First-principles data

Q: What does DFT-r2SCAN give for Na2Pd3O4 (Immm) (at 300 K)?
A: The lattice thermal conductivity within one 100 nm grain (a) is 22 W/(m K), the lattice thermal conductivity within one 100 nm grain (b) is 13 W/(m K) and the lattice thermal conductivity within one 100 nm grain (c) is 3.1 W/(m K).

Q: What does r2SCAN+U give for monoclinic strontium cobalt tungstate (at 300 K)?
A: The lattice thermal conductivity within one 100 nm grain (a) is 2.6 W/(m K), the lattice thermal conductivity within one 100 nm grain (b) is 2.6 W/(m K) and the lattice thermal conductivity within one 100 nm grain (c) is 2.7 W/(m K).

Q: What does DFT-r2SCAN give for SrMgSi (Pnma, #62) (at 600 K)?
A: The lattice thermal conductivity within one 100 nm grain (a) is 1.4 W/(m K), the lattice thermal conductivity within one 100 nm grain (b) is 1.7 W/(m K) and the lattice thermal conductivity within one 100 nm grain (c) is 1.2 W/(m K).

Q: What does DFT-r2SCAN give for La$_3$AgGeS$_7$ (P6$_3$, #173) (at 300 K)?
A: The lattice thermal conductivity within one 100 nm grain (a) is 1.1 W/(m K), the lattice thermal conductivity within one 100 nm grain (b) is 1.1 W/(m K) and the lattice thermal conductivity within one 100 nm grain (c) is 2.5 W/(m K).

Q: What does r2SCAN+U give for Na$_3$Co$_2$SbO$_6$ (C2/m, #12) (at 600 K)?
A: The lattice thermal conductivity within one 100 nm grain (a) is 3.5 W/(m K), the lattice thermal conductivity within one 100 nm grain (b) is 3.4 W/(m K) and the lattice thermal conductivity within one 100 nm grain (c) is 2.2 W/(m K).

Q: What does DFT-r2SCAN give for Ga(IO3)3 (P63) (at 600 K)?
A: The lattice thermal conductivity within one 100 nm grain (a) is 1.0 W/(m K), the lattice thermal conductivity within one 100 nm grain (b) is 1.0 W/(m K) and the lattice thermal conductivity within one 100 nm grain (c) is 0.93 W/(m K).

Task: estimate the DFT-r2SCAN result for Ag$_2$AlBS$_4$ (I$\bar{4}$, #82) (at 300 K).
Answer: lattice thermal conductivity within one 100 nm grain (a) 1.1 W/(m K), lattice thermal conductivity within one 100 nm grain (b) 1.1 W/(m K) and lattice thermal conductivity within one 100 nm grain (c) 1.0 W/(m K)

Q: What does r2SCAN+U give for divanadium trioxide (P$\bar{1}$, #2) (at 600 K)?
A: The lattice thermal conductivity within one 100 nm grain (a) is 6.9 W/(m K), the lattice thermal conductivity within one 100 nm grain (b) is 4.9 W/(m K) and the lattice thermal conductivity within one 100 nm grain (c) is 4.6 W/(m K).

Q: What does DFT-r2SCAN give for YScCF2 (P3m1) (at 300 K)?
A: The lattice thermal conductivity within one 100 nm grain (a) is 4.4 W/(m K), the lattice thermal conductivity within one 100 nm grain (b) is 4.4 W/(m K) and the lattice thermal conductivity within one 100 nm grain (c) is 2.6 W/(m K).

Task: estimate the DFT-r2SCAN result for K$_2$MgH$_4$ (I4/mmm, #139) (at 300 K).
Answer: lattice thermal conductivity within one 100 nm grain (a) 6.3 W/(m K), lattice thermal conductivity within one 100 nm grain (b) 6.3 W/(m K) and lattice thermal conductivity within one 100 nm grain (c) 2.4 W/(m K)

Task: estimate the DFT-r2SCAN result for BaSr$_2$O$_3$ (Immm, #71) (at 300 K).
Answer: lattice thermal conductivity within one 100 nm grain (a) 3.0 W/(m K), lattice thermal conductivity within one 100 nm grain (b) 2.2 W/(m K) and lattice thermal conductivity within one 100 nm grain (c) 2.0 W/(m K)

Q: What does DFT-r2SCAN give for α-SrGe(PO$_4$)$_2$ (at 300 K)?
A: The lattice thermal conductivity within one 100 nm grain (a) is 1.7 W/(m K), the lattice thermal conductivity within one 100 nm grain (b) is 3.7 W/(m K) and the lattice thermal conductivity within one 100 nm grain (c) is 2.2 W/(m K).

Q: What does DFT-r2SCAN give for SrVTeO6 (P312, trigonal) (absolute temperature 600 K)?
A: The lattice thermal conductivity within one 100 nm grain (a) is 2.0 W/(m K), the lattice thermal conductivity within one 100 nm grain (b) is 2.0 W/(m K) and the lattice thermal conductivity within one 100 nm grain (c) is 1.2 W/(m K).

Task: estimate the DFT-r2SCAN result for wurtz-stannite Cu$_2$CdSiSe$_4$ (at 300 K).
Answer: lattice thermal conductivity within one 100 nm grain (a) 1.5 W/(m K), lattice thermal conductivity within one 100 nm grain (b) 1.1 W/(m K) and lattice thermal conductivity within one 100 nm grain (c) 1.4 W/(m K)

Task: estimate the DFT-r2SCAN result for YbHCl (P4/nmm, #129) (at 300 K).
Answer: lattice thermal conductivity within one 100 nm grain (a) 2.9 W/(m K), lattice thermal conductivity within one 100 nm grain (b) 2.9 W/(m K) and lattice thermal conductivity within one 100 nm grain (c) 0.97 W/(m K)

Q: What does DFT-r2SCAN give for Ca$_2$MnWN$_4$ (Pmn2$_1$, #31) (at 300 K)?
A: The lattice thermal conductivity within one 100 nm grain (a) is 6.0 W/(m K), the lattice thermal conductivity within one 100 nm grain (b) is 3.8 W/(m K) and the lattice thermal conductivity within one 100 nm grain (c) is 6.3 W/(m K).